DFT results

SrRhSb (Pnma) was studied in r²SCAN+rVV10, harmonic, where its ratio of the frequencies just above and just below the lowest phonon gap in r2SCAN (1 for a gapless spectrum) equals 1, its r2SCAN-calculated energy of zero-point motion equals 22.2 meV per atom and its phonon entropy at 298 K calculated with r2SCAN equals 121.8 J/(mol K). Within DFT-r2SCAN, TaV₃W₄ (Pmmm) is found to have a hull distance of 68 meV per atom, a cohesive energy of 6.78 eV atom⁻¹, an electronic density of states at the Fermi level N(EF) of 0.78 per eV per atom, an unenhanced Sommerfeld coefficient γ of 14.72 mJ/(mol K²), a mass density of 14.74 g/cm^3 and a formation enthalpy with spin-orbit coupling of -0.044 eV atom⁻¹. Within DFT-r2SCAN, TaNb₃C₄ (Cmmm) is found to have a hull distance of 12 meV per atom, a cohesive energy of 7.87 eV atom⁻¹, an electronic density of states at the Fermi level N(EF) of 0.33 per eV per atom, an unenhanced Sommerfeld coefficient γ of 6.24 mJ/(mol K²), a mass density of 9.39 g/cm^3 and a formation enthalpy with spin-orbit coupling of -0.650 eV atom⁻¹. Co₃SnGe₂ (P6/mmm) was studied in a learned potential, harmonic, at constant volume, without any electrons' part, on a structure that the potential relaxed and DFT didn't, where its lattice specific heat Cv at 298 K (harmonic phonons, ML potential) equals 138.6 J/(mol K). Within r²SCAN+rVV10, 1T-HfSe₂ is found to have a ρ(300 K) of 7.29 g/cm^3, a B_static of 28 GPa, a bulk modulus B at 0 K of 28 GPa, a bulk modulus B at 300 K of 25 GPa, a heat capacity Cp at 300 K of 72.3 J/(mol K) and a specific heat c at T = 300 K of 0.215 J g⁻¹ K⁻¹. In the lab, HfSe2 (P-3m1) shows a density of 7.46 g/cm³. Within DFT-r2SCAN, YHfNi₁₀ (Pmmm) is found to have a hull distance of 34 meV per atom, a cohesive energy of 5.03 eV atom⁻¹, an electronic density of states at the Fermi level N(EF) of 0.71 per eV per atom, an unenhanced Sommerfeld coefficient γ of 20.2 mJ/(mol K²), a mass density of 9.24 g/cm^3 and a formation enthalpy with spin-orbit coupling of -0.278 eV atom⁻¹. Dy3CuSnSe7 (P63) was studied in DFT-r2SCAN, where its vibrational entropy at 50 K equals 79 J/(mol K), its vibrational entropy at 100 K equals 202 J/(mol K), its vibrational entropy at 200 K equals 376 J/(mol K), its vibrational entropy at 298 K equals 488 J/(mol K), its vibrational entropy at 600 K equals 694 J/(mol K) and its vibrational entropy at 1000 K equals 845 J/(mol K). Within DFT-r2SCAN, RuCu2Al3 (P4/mmm) is found to have a hull distance of 37 meV per atom, a cohesive energy of 4.61 eV atom⁻¹, an electronic density of states at the Fermi level N(EF) of 0.17 per eV per atom, an unenhanced Sommerfeld coefficient γ of 2.40 mJ/(mol K²) and a mass density of 6.54 g/cm^3. Within DFT-r2SCAN, La₂AlSn (Amm2) is found to have a hull distance of 36 meV per atom, a cohesive energy of 4.40 eV atom⁻¹, an electronic density of states at the Fermi level N(EF) of 0.49 per eV per atom, an unenhanced Sommerfeld coefficient γ of 4.60 mJ/(mol K²), a mass density of 5.65 g/cm^3 and a formation enthalpy with spin-orbit coupling of -0.723 eV atom⁻¹. Within DFT-r2SCAN, CrRh₆Ir₂ (C2/m) is found to have a hull distance of 24 meV per atom, a cohesive energy of 5.67 eV atom⁻¹, an electronic density of states at the Fermi level N(EF) of 1.07 per eV per atom, an unenhanced Sommerfeld coefficient γ of 22.68 mJ/(mol K²), a mass density of 14.17 g/cm^3 and a formation enthalpy with spin-orbit coupling of -0.080 eV atom⁻¹. Nb₂CAs MAX phase was studied in DFT-r2SCAN, where its heat capacity at constant volume (50 K) equals 12.0 J/(mol K), its heat capacity at constant volume (100 K) equals 42.0 J/(mol K), its heat capacity at constant volume (200 K) equals 70.8 J/(mol K), its heat capacity at constant volume (298 K) equals 83.2 J/(mol K), its heat capacity at constant volume (600 K) equals 94.8 J/(mol K) and its heat capacity at constant volume (1000 K) equals 98.0 J/(mol K). SrCoIrGe2 (F222) was studied in PBEsol+DMFT, where its electronic heat capacity coefficient equals 4.715 mJ/(mol K²). Sb5Se (Imm2) was studied in r²SCAN+rVV10, where its hull distance equals 96 meV per atom, its cohesive energy equals 2.76 eV atom⁻¹, its electronic density of states at the Fermi level N(EF) equals 0.50 per eV per atom, its unenhanced Sommerfeld coefficient γ equals 7.02 mJ/(mol K²), its mass density equals 6.56 g/cm^3 and its formation enthalpy with spin-orbit coupling equals 0.015 eV atom⁻¹. Sc2Se2S (C2/m) was studied in DFT-r2SCAN, where its heat capacity at constant volume (50 K) equals 29.0 J/(mol K), its heat capacity at constant volume (100 K) equals 72.5 J/(mol K), its heat capacity at constant volume (200 K) equals 106.5 J/(mol K), its heat capacity at constant volume (298 K) equals 115.5 J/(mol K), its heat capacity at constant volume (600 K) equals 122.5 J/(mol K) and its heat capacity at constant volume (1000 K) equals 124.0 J/(mol K). Ni5SnAs (P4/mmm) was studied in DFT-r2SCAN, where its hull distance equals 0.0 meV per atom, its cohesive energy equals 4.39 eV atom⁻¹, its electronic density of states at the Fermi level N(EF) equals 0.70 per eV per atom, its unenhanced Sommerfeld coefficient γ equals 11.62 mJ/(mol K²), its mass density equals 9.03 g/cm^3 and its formation enthalpy with spin-orbit coupling equals -0.193 eV atom⁻¹. Within PBEsol+DMFT, ScCoZn (Imma) is found to have an electronic heat capacity coefficient of 5.535 mJ/(mol K²). La₂Rh₃In (R3̄m) was studied in DFT-r2SCAN, where its hull distance equals 36 meV per atom, its cohesive energy equals 5.17 eV atom⁻¹, its electronic density of states at the Fermi level N(EF) equals 0.41 per eV per atom, its unenhanced Sommerfeld coefficient γ equals 5.88 mJ/(mol K²) and its mass density equals 9.47 g/cm^3. Within PBEsol+DMFT, Co₉ZnGa₂ (P4/mmm) ((001) biaxial strain, ε = -3%) is found to have an electronic heat capacity coefficient of 142.6 mJ/(mol K²). FePdP (P4/nmm) was studied in PBEsol+DMFT, where its electronic heat capacity coefficient equals 10.239 mJ/(mol K²). Within DFT-r2SCAN, TiNiPtGa (I4̄m2) is found to have a hull distance of 13 meV per atom, a cohesive energy of 5.19 eV atom⁻¹, an electronic density of states at the Fermi level N(EF) of 0.15 per eV per atom, an unenhanced Sommerfeld coefficient γ of 1.44 mJ/(mol K²), a mass density of 11.13 g/cm^3 and a formation enthalpy with spin-orbit coupling of -0.724 eV atom⁻¹. Within r²SCAN+U, knebelite (MnFeSiO₄) is found to have a heat capacity at constant volume (50 K) of 16.8 J/(mol K), a heat capacity at constant volume (100 K) of 51.8 J/(mol K), a heat capacity at constant volume (200 K) of 100.1 J/(mol K), a heat capacity at constant volume (298 K) of 126.0 J/(mol K), a heat capacity at constant volume (600 K) of 157.5 J/(mol K) and a heat capacity at constant volume (1000 K) of 168.0 J/(mol K). Tb₈Rh₅C₁₂ (C2/m) was studied in DFT-r2SCAN, where its hull distance equals 0.0 meV per atom, its electronic density of states at the Fermi level N(EF) equals 0.21 per eV per atom, its unenhanced Sommerfeld coefficient γ equals 12.8 mJ/(mol K²) and its mass density equals 8.71 g/cm^3. Within DFT-r2SCAN, Sc₂Ni₃Ga₉ (C2/c) is found to have a hull distance of 38 meV per atom, a cohesive energy of 3.87 eV atom⁻¹, an electronic density of states at the Fermi level N(EF) of 0.51 per eV per atom, an unenhanced Sommerfeld coefficient γ of 16.9 mJ/(mol K²) and a mass density of 7.13 g/cm^3. Within DFT-PBEsol, La₆In₂NO (Fm3̄m) is found to have a minimum optical phonon frequency ω_min at the Γ point (imaginary modes negative) of 50.15 cm^-1, a heat capacity Cp at 300 K of 242.8 J/(mol K) and a third-law entropy at 298.15 K of 403.8 J/(mol K). Within r²SCAN+rVV10, InSbTe2 (P4/mmm) is found to have a hull distance of 86 meV per atom, a cohesive energy of 2.82 eV atom⁻¹, an electronic density of states at the Fermi level N(EF) of 0.33 per eV per atom, an unenhanced Sommerfeld coefficient γ of 3.16 mJ/(mol K²), a mass density of 6.72 g/cm^3 and a formation enthalpy with spin-orbit coupling of -0.199 eV atom⁻¹. Within PET-MAD, harmonic, at constant volume, on a structure that the potential relaxed and DFT didn't, In₂HfO₅ (Cmcm) is found to have a lattice specific heat Cv at 298 K (harmonic phonons, ML potential) of 156.8 J/(mol K). Within DFT-r2SCAN, amorphous Fe₆₉Ta₁₆B₅C₁₀ (at.%) (remark: a learned potential made the glass) is found to have a vibrational entropy at 300 K of 3.32 k_B per atom and an energy of zero-point motion of 44.3 meV per atom. Within PBEsol+DMFT, Ti₂FeIr₂PdZn₂ (P4̄m2) is found to have an electronic heat capacity coefficient of 4.160 mJ/(mol K²). Within PBEsol+DMFT, Ti₂Mg (C2/m) is found to have an electronic heat capacity coefficient of 5.829 mJ/(mol K²). Within r²SCAN+rVV10, SrAg₈Te₆ (R3̄) is found to have a hull distance of 70 meV per atom, a cohesive energy of 3.09 eV atom⁻¹, an electronic density of states at the Fermi level N(EF) of 0.59 per eV per atom, an unenhanced Sommerfeld coefficient γ of 20.8 mJ/(mol K²), a mass density of 7.15 g/cm^3 and a formation enthalpy with spin-orbit coupling of -0.268 eV atom⁻¹. Within r²SCAN, harmonic, at constant volume, HfVSi (P4/nmm) is found to have a Cv (r2SCAN, harmonic, T = 298 K) of 65.7 J/(mol K). amorphous Ta₂O₅–TiO₂–SiO₂ (63.9 mol% Ta₂O₅, 27.9 mol% TiO₂, 8.2 mol% SiO₂) was studied in r²SCAN+rVV10 (remark: a learned potential made the glass), where its vibrational entropy at 300 K equals 2.38 k_B per atom and its energy of zero-point motion equals 73.4 meV per atom.